Simulation summary

HSE06+SOC predicts that holes in HfCa6S8 [Fm-3m] has a maximum S²σ/τ at 300 K for abs(S) ≥ 100 μV/K of 7.6 ×10¹⁰ W/(m K² s).

r2SCAN+SOC predicts that holes in pyrite-type GeN2 [Pa-3] has a peak thermoelectric power factor per relaxation time at 300 K of 21 ×10¹⁰ W/(m K² s), a peak thermoelectric power factor per relaxation time at 600 K of 53 ×10¹⁰ W/(m K² s) and a peak thermoelectric power factor per relaxation time at 900 K of 91 ×10¹⁰ W/(m K² s).

HSE06+SOC gives holes in delafossite-type copper tantalum nitride a maximum S²σ/τ at 300 K for abs(S) ≥ 100 μV/K of 42 ×10¹⁰ W/(m K² s).

r2SCAN+SOC gives electrons in Cd2MgSe3 [Imm2] a peak thermoelectric power factor per relaxation time at 300 K of 1.6 ×10¹⁰ W/(m K² s), a peak thermoelectric power factor per relaxation time at 600 K of 4.2 ×10¹⁰ W/(m K² s) and a peak thermoelectric power factor per relaxation time at 900 K of 7.6 ×10¹⁰ W/(m K² s).

HSE06+SOC gives electrons in Cu2CaO2 [I4_1/amd] a peak thermoelectric power factor per relaxation time at 300 K of 2.2 ×10¹⁰ W/(m K² s), a peak thermoelectric power factor per relaxation time at 600 K of 6.4 ×10¹⁰ W/(m K² s) and a peak thermoelectric power factor per relaxation time at 900 K of 13 ×10¹⁰ W/(m K² s).

HSE06+SOC gives electrons in K3SeO4F [I4/mcm] a peak thermoelectric power factor per relaxation time at 300 K of 3.1 ×10¹⁰ W/(m K² s), a peak thermoelectric power factor per relaxation time at 600 K of 8.7 ×10¹⁰ W/(m K² s) and a peak thermoelectric power factor per relaxation time at 900 K of 15 ×10¹⁰ W/(m K² s).

HSE06+SOC predicts that electrons in In2AuCuSe4 [I-42m] has a peak thermoelectric power factor per relaxation time at 300 K of 0.78 ×10¹⁰ W/(m K² s), a peak thermoelectric power factor per relaxation time at 600 K of 2.1 ×10¹⁰ W/(m K² s) and a peak thermoelectric power factor per relaxation time at 900 K of 4.4 ×10¹⁰ W/(m K² s).

HSE06+SOC gives holes in PbFCl-type strontium fluorochloride a peak thermoelectric power factor per relaxation time at 300 K of 10 ×10¹⁰ W/(m K² s), a peak thermoelectric power factor per relaxation time at 600 K of 22 ×10¹⁰ W/(m K² s) and a peak thermoelectric power factor per relaxation time at 900 K of 26 ×10¹⁰ W/(m K² s).

r2SCAN+SOC predicts that electrons in Ta2La2SrN6 [I4/mmm] (remark: The undoped crystal's own electrons and holes change the coefficient by 10 μV/K or more up to 10¹⁹ per cm³ at 600 K and up to 10²⁰ at 900 K, and the second set's often at heavier doping and lower temperature too. Those values hang on the gap, and on giving electrons and holes the same relaxation time. r2SCAN usually makes a gap too narrow. HSE06 gives these bands a gap of 0.84 eV) has a peak thermoelectric power factor per relaxation time at 300 K of 14 ×10¹⁰ W/(m K² s), a peak thermoelectric power factor per relaxation time at 600 K of 31 ×10¹⁰ W/(m K² s) and a peak thermoelectric power factor per relaxation time at 900 K of 45 ×10¹⁰ W/(m K² s).

HSE06+SOC predicts that electrons in Ga4InAgTe8 [C2] has a peak thermoelectric power factor per relaxation time at 300 K of 3.3 ×10¹⁰ W/(m K² s), a peak thermoelectric power factor per relaxation time at 600 K of 9.7 ×10¹⁰ W/(m K² s) and a peak thermoelectric power factor per relaxation time at 900 K of 18 ×10¹⁰ W/(m K² s).

HSE06+SOC gives holes in La2OTe2 [Ibam] a maximum S²σ/τ at 600 K for abs(S) ≥ 100 μV/K of 7.8 ×10¹⁰ W/(m K² s).

HSE06+SOC predicts that holes in Ag2SnSiTe4 [Fmm2] has a peak thermoelectric power factor per relaxation time at 300 K of 14 ×10¹⁰ W/(m K² s), a peak thermoelectric power factor per relaxation time at 600 K of 41 ×10¹⁰ W/(m K² s) and a peak thermoelectric power factor per relaxation time at 900 K of 63 ×10¹⁰ W/(m K² s).